First-principles data

| Compound | Symmetry | Theory | Result |
|---|---|---|---|
| TaSbO₅ | Pmc2₁, #26 | PBEsol | conventional cell volume 193.2 Å³; number of formula units Z 2 |
| Ga2PSb | P-4m2 | r2SCAN+D4 | conventional cell volume 96.02 Å³; number of formula units Z 1; volume per atom 24.01 Å³ |
| 2H-CuAlO2 | P63/mmc | PET-MAD-S 1.6 (machine-learned potential) | conventional cell volume (Z = 2) 79.40 Å³ |
| Ni₄SnGeS₈ | F-43m, #216 | r2SCAN | conventional cell volume 977.0 Å³; number of formula units Z 4 |
| Ta₇Mo | Cmmm, #65 | HSE06 | conventional cell volume (16 atoms) 283.6 Å³ |
| α-Ti | - | PBE0 | conventional cell volume (2 atoms) 34.32 Å³ |
| YScRuAg | P4mm, #99 | r2SCAN | conventional cell volume 79.60 Å³; number of atoms in the cell 4 |
| BaAgBi | P6₃/mmc, #194 | PBEsol | conventional cell volume 191.3 Å³; number of formula units Z 2 |
| In₆AlGaP₈ | P1, #1 | PET-MAD-S 1.6 (machine-learned potential) | conventional cell volume 389.1 Å³; number of formula units Z 1; volume per atom 24.32 Å³ |
| TaWS₅ | C2/c, #15 | r2SCAN | conventional cell volume 601.0 Å³; number of atoms in the cell 28 |
| Pd₂CoSn | F-43m, #216 | BEEF-vdW | conventional cell volume 254.6 Å³; number of formula units Z 4 |
| AgIn2BiTe2 | I-4m2 | PET-OMat-S (machine-learned potential) | conventional cell volume 441.8 Å³; number of formula units Z 2 |